Computed values

compound	method	result
GdGaO3 (001) [Pnma] covered by Al (110) [Fm-3m]	r²SCAN+rVV10	shortest distance across the interface 1.76 Å; interfacial dipole shift -0.0457 eV
I4/mmm MoSi2(101) on F-43m CdSe(110)	r²SCAN+rVV10	shortest distance across the interface 2.28 Å; interfacial dipole shift 0.70 eV
BiInO3 (100) [Pna2_1] covered by Pb2ZrTiO6 (100) [I4mm] [perovskite (110)]	r²SCAN+rVV10	shortest distance across the interface 1.97 Å
GeO2 (10-10) [P3_121] covered by PtSi (100) [Pnma]	r²SCAN+rVV10	shortest distance across the interface 1.61 Å
AgTaF6 (001) [P4_2/mcm] covered by Ti2AlN (0001) [P6_3/mmc]	r²SCAN+rVV10	shortest distance across the interface 2.02 Å; interfacial dipole shift 0.86 eV
Pm-3m VTc(110) on Pbam Ca2SnO4(010)	r²SCAN+rVV10	shortest distance across the interface 1.88 Å; interfacial dipole shift 0.92 eV
Ag3PO4 (110) [P-43n] covered by Pb (110) [Fm-3m]	r²SCAN+rVV10	shortest distance across the interface 2.49 Å; interfacial dipole shift -0.945 eV
GeTe (11-20) [R3m] covered by ScGe2 (010) [Cmcm]	r²SCAN+rVV10	shortest distance across the interface 2.44 Å; interfacial dipole shift -1.59 eV
LiF (100) [Fm-3m] covered by SiO2 (100) [P4_12_12]	r²SCAN+rVV10	shortest distance across the interface 1.65 Å
CuNbO3 (021) [C2/m] covered by Re (10-10) [P6_3/mmc]	r²SCAN+rVV10	shortest distance across the interface 1.98 Å; interfacial dipole shift 0.0676 eV
P3121 BeF2(10-10) on Pnma Ca2GeO4(100)	r²SCAN+rVV10	shortest distance across the interface 1.57 Å; interfacial dipole shift 3.46 eV
CaMg2Bi2 (10-11) [P-3m1] covered by MnAl (201) [P4/mmm]	r²SCAN+rVV10	shortest distance across the interface 2.71 Å; interfacial dipole shift 1.01 eV